DFT results

- Mg3Pt2Hg in P4/mmm: DFT-PBEsol twice the first moment of the Eliashberg function α²F(ω) 63 meV², ω_log 9.6 meV
- La2PI in R-3m: phonons alone in r²SCAN, at 300 K electronic mean free path ℓ at T = 300 K calculated with r²SCAN 9.5 nm
- Sc3AlN in Pm-3m: DFT-PBEsol theoretical density 3.497 g/cm^3, mean nearest-neighbour (NN) spacing 2.366 Å, lattice parameter a 4.371 Å, average distance from the Al site to its 12 nearest neighbors 3.091 Å; vs measured: a = 4.4 Å (cubic)
- LaThBeSi3 in Imm2: PBEsol with the coupling to phonons Sommerfeld constant γ 7.20 mJ/(mol K²)